Pd4CuNiIn6 (space group I4/mmm); PBEsol; ΔH_f: -0.36 eV atom⁻¹
Rh₂FeGa (space group P4/mmm); r2SCAN; d ln M/d ln V: 0.41; hydrostatic bulk modulus: 214 GPa
Pt(111) on top of NbIr₃(111); r2SCAN+rVV10; interfacial work of separation: 5.14 J/m^2; shortest interatomic distance across the interface: 2.73 Å; ΔΦ (Pt relative to NbIr₃): 0.533 eV
NiSb(101̄0) on top of TiSi(210); r2SCAN+rVV10; interfacial work of separation: 1.51 J/m^2; shortest interatomic distance across the interface: 2.28 Å; ΔΦ (NiSb relative to TiSi): 0.229 eV